Simulation summary

Crystal, Symmetry, System, Method, Remark, Result
aluminium oxide, -, "Al-vacancy-assisted migration of Al-site Ge, θ-phase, -2 charge state", DFT-HSE06, this method missed its lab check, migration barrier (along [0 1 0]) 3.16 eV
TiGe2O6, C2/c, at 300 K, DFT-r2SCAN, -, lattice thermal conductivity 3.4 W/(m K); isotopically pure lattice thermal conductivity 3.4 W/(m K); lattice thermal conductivity in 100 nm grains 2.9 W/(m K); lattice thermal diffusivity 1.5 mm²/s; isochoric heat capacity 2.28 MJ/(m³ K); heat capacity weighted anharmonic linewidth percent of frequency 2.8
triclinic cupric thiocyanate(100), "P-1, no. 2", "top layer S, then C", r²SCAN+rVV10, -, moment within spheres of topmost atoms (Cu) 0.47 μB
P-3m1 Pr2O2Se(01-11) on Fd-3m Si(100), -, -, r²SCAN+rVV10, -, shortest distance across 1.71 Å; interface dipole -1.73 eV
tetragonal Sc-Au-Al compound ScAuAl2, "P4/mmm, no. 123", -, DFT-r2SCAN, -, volume 17.2 Å³ per atom
monoclinic niobium silicide (Nb6Si), "C2/m, no. 12", -, DFT-r2SCAN, -, net magnetic moment 0.00 μB per atom
triclinic CsPBr3, "P-1, no. 2", -, r²SCAN+rVV10, -, field gradient Vzz (Cs) 6.91 ×10²¹ V/m²; field gradient's asymmetry (Cs) 0.07; quadrupole coupling size (Cs) 0.573 MHz; highest NQR line (Cs) 0.123 MHz; field gradient Vzz (P) -12.1 ×10²¹ V/m²; field gradient's asymmetry (P) 0.46
Ag(110)/MoTe2 monolayer contact, -, -, r²SCAN+rVV10 with HSE06 band edges, "this method failed a lab check: a barrier's change between two contacts, against spectra", electron barrier 0.404 eV; hole barrier 0.972 eV
tetragonal La-Mg-Sn compound LaMg4Sn2, "P42/mnm, no. 136", -, DFT-r2SCAN, -, field gradient Vzz (La) 2.74 ×10²¹ V/m²; field gradient's asymmetry (La) 0.20; quadrupole coupling size (La) 13.7 MHz; highest NQR line (La) 2.92 MHz; field gradient Vzz (Mg) -0.32 ×10²¹ V/m²; field gradient's asymmetry (Mg) 0.30
trigonal RbNp(PO4)2, "P-3, no. 147", -, DFT-r2SCAN, -, formation energy -2.68 eV per atom
"tetragonal CuInSe2(110) deposited on tetragonal InGaP2(112) [zincblende (110)], coincidence cell 2", -, -, DFT-HSE06, not checked against measurements, valence offset (film less substrate) 0.18 eV; conduction offset (film less substrate) -0.87 eV
cubic Fe-Co compound FeCo7, "Im-3m, no. 229", -, DFT-r2SCAN, -, density 8.79 g/cm³; energy above competing phases 4 meV/atom; cohesive energy 4.77 eV/atom; states at Fermi level 0.83 per eV per atom